DFT results

Within r2SCAN+rVV10, R-3m Y2C(0001) on P42/mnm ZnF2(100) is found to have a shortest interfacial contact distance of 2.22 Å and an interfacial dipole shift of -0.59 eV.

Within DFT (r2SCAN), CoIr3 (Imm2) is found to have a magnetization of 0.66 T and a Fermi-level spin polarization of -31 %.

Within r2SCAN+rVV10, a self-trapped hole in AgCuZnSiTe4 (I-4) (remark: no self-trapped carrier was found) is found to have a self-trapping energy of 0.00 eV.

Pa₂NiC₂ (I4/mmm, #139) was studied in DFT (r2SCAN), where its net spin moment equals 0.00 μ_B/atom.

Nb₃Sn₂S₅Se₅ (P3m1, #156) was studied in rVV10, where its volume equals 22.9 Å3/atom.

A neutral Sc-site vacancy (VSc) in ScGe₂ (Cmcm, #63) (Sc-rich chemical potentials) was studied in DFT (r2SCAN), where its formation energy E_f equals 3.93 eV.

Within r2SCAN+rVV10, Ca₂ZnBi₂ (Cmc2₁, #36) is found to have an average net Bader charge per Ca atom of 1.39 e, an average net Bader charge per Zn atom of 0.08 e and an average net Bader charge per Bi atom of -1.43 e.

a hexagonal WN(10-10)/tetragonal NbP(001) junction, lattice match 2 was studied in r2SCAN+rVV10, where its shortest interfacial contact distance equals 2.06 Å.